formula  theory  remark  result  expt.
sulvanite-type Cu3VSe4(110) deposited on orthorhombic Ca2SnO4(010)  r²SCAN+rVV10 with HSE06 band edges  -  valence band offset Ev(Cu3VSe4) − Ev(Ca2SnO4) 2.19 eV; conduction band offset Ec(Cu3VSe4) − Ec(Ca2SnO4) -0.59 eV  -
rhombohedral RbErO2(10-14) deposited on rhombohedral NaTmS2(0001)  r²SCAN+rVV10 with HSE06 band edges  4f levels left out  valence band offset Ev(RbErO2) − Ev(NaTmS2) -0.595 eV; conduction band offset Ec(RbErO2) − Ec(NaTmS2) 1.33 eV  -
rhombohedral MoS2(0001) deposited on tetragonal Sr3Ti2O7(001)  r²SCAN+rVV10 with HSE06 band edges  -  valence band offset Ev(MoS2) − Ev(Sr3Ti2O7) -0.25 eV; conduction band offset Ec(MoS2) − Ec(Sr3Ti2O7) -2.29 eV  -
foordite SnNb2O6(100) deposited on palmierite-type Sr3V2O8(0001)  r²SCAN+rVV10 with HSE06 band edges  -  valence band offset Ev(SnNb2O6) − Ev(Sr3V2O8) 1.61 eV; conduction band offset Ec(SnNb2O6) − Ec(Sr3V2O8) -1.14 eV  -
hexagonal WSe2(0001) deposited on monoclinic Nb2O5(100)  r²SCAN+rVV10 with HSE06 band edges  -  valence band offset Ev(WSe2) − Ev(Nb2O5) 3.50 eV; conduction band offset Ec(WSe2) − Ec(Nb2O5) 0.813 eV  -
I-42d CuInSe2(110) on F-43m CdS(110)  r²SCAN+rVV10 with dielectric-dependent hybrid r²SCAN band edges  -  valence band offset Ev(CuInSe2) − Ev(CdS) 1.44 eV  the interface of CdS with CuInSe2 (chalcopyrite): valence band offset = 0.8 eV (in size, XPS)
Fm-3m K2O(110) on Fddd InOF(011)  r²SCAN+rVV10 with HSE06 band edges  -  valence band offset Ev(K2O) − Ev(InOF) 2.67 eV; conduction band offset Ec(K2O) − Ec(InOF) 2.74 eV  -
C2/m Zn2V2O7(021) on F-43m AlP(110)  r²SCAN+rVV10 with HSE06 band edges  -  valence band offset Ev(Zn2V2O7) − Ev(AlP) -1.43 eV; conduction band offset Ec(Zn2V2O7) − Ec(AlP) -0.25 eV  -
R-3c Ga2O3(0001) on C2/m In2Ge2O7(010)  r²SCAN+rVV10 with HSE06 band edges  -  valence band offset Ev(Ga2O3) − Ev(In2Ge2O7) 0.09 eV; conduction band offset Ec(Ga2O3) − Ec(In2Ge2O7) 0.85 eV  -
hexagonal GaN(11-20) deposited on layered perovskite Ca3Ti2O7(100)  r²SCAN+rVV10 with HSE06 band edges  -  valence band offset Ev(GaN) − Ev(Ca3Ti2O7) 2.20 eV; conduction band offset Ec(GaN) − Ec(Ca3Ti2O7) 1.37 eV  -
cubic ZnS(111)A deposited on trigonal Ho2O2Se(0001)  r²SCAN+rVV10 with HSE06 band edges  4f levels left out  valence band offset Ev(ZnS) − Ev(Ho2O2Se) -0.565 eV; conduction band offset Ec(ZnS) − Ec(Ho2O2Se) -0.124 eV  -
tetragonal CuInSe2(110) deposited on tetragonal AlInAs2(112) [zincblende (110)], coincidence cell 2  r²SCAN+rVV10 with HSE06 band edges  not checked against measurements  valence band offset Ev(CuInSe2) − Ev(AlInAs2) -0.08 eV; conduction band offset Ec(CuInSe2) − Ec(AlInAs2) -0.73 eV  -
F-43m TbNiSb(100) on Fd-3m Ge(100)  r²SCAN+rVV10 with HSE06 band edges  4f levels left out  valence band offset Ev(TbNiSb) − Ev(Ge) -0.178 eV; conduction band offset Ec(TbNiSb) − Ec(Ge) -0.401 eV  -
InSe(0001) [P6_3/mmc] deposited on orthorhombic AgCuS(100)  r²SCAN+rVV10 with HSE06 band edges  -  valence band offset Ev(InSe) − Ev(AgCuS) -0.465 eV; conduction band offset Ec(InSe) − Ec(AgCuS) -0.472 eV  -
zircon-type HfSiO4(101) deposited on stannite-type Ag2ZnSnS4(103)  r²SCAN+rVV10 with HSE06 band edges  -  valence band offset Ev(HfSiO4) − Ev(Ag2ZnSnS4) -1.90 eV; conduction band offset Ec(HfSiO4) − Ec(Ag2ZnSnS4) 4.06 eV  -
cubic MgSe(100) deposited on orthorhombic PbBr2(001)  r²SCAN+rVV10 with HSE06 band edges  -  valence band offset Ev(MgSe) − Ev(PbBr2) 1.51 eV  -
P42/nmc ZrO2(001) on R-3m NaHF2(01-12)  r²SCAN+rVV10 with HSE06 band edges  -  valence band offset Ev(ZrO2) − Ev(NaHF2) 3.39 eV; conduction band offset Ec(ZrO2) − Ec(NaHF2) -0.334 eV  -
cubic ZnS(110) deposited on monoclinic ZnSiO3(100)  r²SCAN+rVV10 with HSE06 band edges  -  valence band offset Ev(ZnS) − Ev(ZnSiO3) 2.05 eV; conduction band offset Ec(ZnS) − Ec(ZnSiO3) -0.10 eV  -
cubic CdTe(111)B deposited on α-Li2O(111)  r²SCAN+rVV10 with HSE06 band edges  -  valence band offset Ev(CdTe) − Ev(Li2O) 0.64 eV; conduction band offset Ec(CdTe) − Ec(Li2O) -4.73 eV  -
Fm-3m BaS(100) on P213 RuSi(100)  r²SCAN+rVV10 with HSE06 band edges  -  valence band offset Ev(BaS) − Ev(RuSi) -1.70 eV; conduction band offset Ec(BaS) − Ec(RuSi) 0.67 eV  -
HfO2(010) [Pbca] deposited on orthorhombic ScAlN2(010) [wurtzite (10-10)], coincidence cell 2  r²SCAN+rVV10 with HSE06 band edges  -  valence band offset Ev(HfO2) − Ev(ScAlN2) -1.42 eV; conduction band offset Ec(HfO2) − Ec(ScAlN2) 0.377 eV  -
tetragonal Ba4Sb2O(001) deposited on tetragonal Si3Ge(110) [diamond structure (100)]  r²SCAN+rVV10 with HSE06 band edges  -  valence band offset Ev(Ba4Sb2O) − Ev(Si3Ge) -0.55 eV; conduction band offset Ec(Ba4Sb2O) − Ec(Si3Ge) -0.42 eV  -
rhombohedral TlErS2(0001) deposited on TiO2(101) [I4_1/amd]  r²SCAN+rVV10 with HSE06 band edges  4f levels left out  valence band offset Ev(TlErS2) − Ev(TiO2) 3.64 eV; conduction band offset Ec(TlErS2) − Ec(TiO2) 1.86 eV  -
cubic RuS2(100) deposited on cubic LiCl(100)  r²SCAN+rVV10 with HSE06 band edges  -  valence band offset Ev(RuS2) − Ev(LiCl) 2.37 eV; conduction band offset Ec(RuS2) − Ec(LiCl) -3.78 eV  -